Zn$_{3}$PrAs$_{3}$ (space group P6$_{3}$/mmc) by PBE (remark: 4f moments left out) -> net moment per formula unit 0.00 μB
CoFe$_{3}$Ir$_{4}$Zr$_{4}$ (space group P2/m) by r2SCAN (remark: another spin order may be lower) -> net magnetic moment 9.22 μB per formula unit
Ga12Al3BP16 (space group I-43m) by r2SCANh -> magnetic moment 0.00 μB per formula unit
CuMnIn$_{2}$F$_{6}$ (space group Fm-3m) by PBEsol (remark: another spin order may be lower) -> net magnetisation per formula unit 4.0 μ_B
scheelite gadolinium tantalate by HSE12 (remark: other calculations of this phase find no net moment) -> magnetic moment 7.00 μB/formula unit
CaZrO$_{3}$ (calcium zirconium oxide) (space group R-3) by r2SCAN -> net magnetisation 0.00 μB per formula unit
VNbTa$_{2}$S$_{8}$ (space group Pmm2) by rVV10 (remark: another spin order may be lower) -> net magnetic moment 1.79 μB/formula unit
Y2CeH6 (space group I4/mmm, No. 139) by r2SCAN (remark: the magnetic order is undecided) -> magnetic moment 0.00 μB per formula unit
CuCs$_{2}$HS$_{2}$ (space group P2$_{1}$/m) by r2SCAN -> magnetic moment 0.00 μB/formula unit
PbIn (space group P4/nmm) by r2SCAN+rVV10 -> magnetic moment 0.00 μB/formula unit
Ru$_{2}$Ba$_{5}$O$_{9}$Cl$_{2}$ (space group P6$_{3}$/mmc) by r2SCAN+rVV10 -> magnetic moment 0.00 μB/formula unit
BeSnP2 (space group I-42d) by r2SCAN -> total spin moment 0.00 μB/formula unit
Cu$_{2}$Pd$_{3}$Ge$_{4}$ (space group P6$_{3}$/mmc) by r2SCAN -> net moment 0.00 μB/formula unit
Pt$_{4}$Ir (space group R-3m) by r2SCAN -> magnetic moment 0.00 μB per formula unit
SnPbS$_{2}$ (space group R-3m) by PBE -> net magnetisation 0.00 μB per formula unit
AlN (space group P4332) by r2SCAN -> magnetic moment 0.00 μB/formula unit
SnMoBa$_{2}$As$_{4}$ (space group P2$_{1}$/m) by r2SCAN -> net moment 0.00 μB/formula unit
D03 WTa$_{3}$ by r2SCAN -> magnetic moment per formula unit 0.00 μB
GaAlFe$_{6}$Si$_{4}$ (space group P6/mmm) by r2SCAN (remark: another spin order may be lower) -> net moment per formula unit 9.75 μB
CoPtNi2 (space group P4mm) by rSCAN (remark: another spin order may be lower) -> total spin moment 3.74 μB/formula unit
InCd$_{2}$LiTe$_{4}$ (space group I-42m) by r2SCAN+rVV10 -> total magnetic moment 0.00 μB/formula unit
quaternary Heusler GaCoFeCr by PBEsol (remark: doubtful) -> magnetic moment 1.94 μB/formula unit
Ta$_{2}$Hf$_{3}$N$_{6}$ (space group P-3m1) by r2SCAN -> net moment 0.00 μB/formula unit
CrVRb$_{2}$F$_{8}$ (space group P2/c) by PBE+U (remark: another spin order may be lower) -> total spin moment 5.00 μB/formula unit
Pd$_{3}$Ni (space group Pm-3m) by PBE (remark: doubtful) -> magnetic moment per formula unit 1.39 μB
Na2NiF4 (space group Pbca) by r2SCAN+U -> net magnetisation per formula unit 0.00 μ_B
Pt$_{5}$Mn (space group Cmmm) by r2SCAN (remark: the magnetic order is undecided) -> magnetic moment 0.00 μB per formula unit
Ti4IrCo (space group P4/mmm) by MGGAC (remark: doubtful; other calculations of this phase find no net moment) -> magnetic moment per formula unit 0.52 μB
α'-strontium orthosilicate (space group Pnma) by r2SCAN -> magnetic moment 0.00 μB per formula unit
Nb$_{2}$Hf$_{2}$C$_{3}$ (space group C2/m) by r2SCAN -> total spin moment 0.00 μB/formula unit
KLi2Fe6Ge4 (space group P6/mmm) by r2SCAN -> total spin moment 0.00 μB/formula unit
ZrGeTe$_{3}$ (space group Pnma) by r2SCAN -> magnetic moment per formula unit 0.00 μB